{"formula": "orthorhombic BaLaCu10", "sg": "Pmmm", "xc": "DFT (r2SCAN)", "colour parameter L*": 78, "CIELAB red-green coordinate a*": 5, "yellowness (b*)": 4, "chroma in the CIE L*a*b* colour space": 7}
{"formula": "Pd9InGa2", "sg": "P4/mmm", "xc": "DFT (r2SCAN)", "colour parameter L*": 85, "CIELAB red-green coordinate a*": -2, "yellowness (b*)": 5, "chroma in the CIE L*a*b* colour space": 6}
{"formula": "triclinic AgTe2Se4", "sg": "P-1", "xc": "r²SCAN+rVV10", "colour parameter L*": 80, "CIELAB red-green coordinate a*": -2, "yellowness (b*)": -2, "chroma in the CIE L*a*b* colour space": 3}
{"formula": "rhombohedral La4YMg2", "sg": "R-3m", "xc": "DFT (r2SCAN)", "colour parameter L*": 86, "CIELAB red-green coordinate a*": 0.00, "yellowness (b*)": 3, "chroma in the CIE L*a*b* colour space": 3}
{"formula": "Y2Zn2Si3", "sg": "Cmcm", "xc": "DFT (r2SCAN)", "colour parameter L*": 79, "CIELAB red-green coordinate a*": 2, "yellowness (b*)": 2, "chroma in the CIE L*a*b* colour space": 3}
{"formula": "ScNb2Ru5B2", "sg": "Cmmm", "xc": "DFT (r2SCAN)", "colour parameter L*": 80, "CIELAB red-green coordinate a*": 0.00, "yellowness (b*)": 0.00, "chroma in the CIE L*a*b* colour space": 0.00}
{"formula": "monoclinic YNiZn11", "sg": "C2/m", "xc": "DFT (r2SCAN)", "colour parameter L*": 81, "CIELAB red-green coordinate a*": 2, "yellowness (b*)": -2, "chroma in the CIE L*a*b* colour space": 3}
{"formula": "orthorhombic YRh3Ge2", "sg": "Imma", "xc": "DFT (r2SCAN)", "colour parameter L*": 78, "CIELAB red-green coordinate a*": 2, "yellowness (b*)": 11, "chroma in the CIE L*a*b* colour space": 11}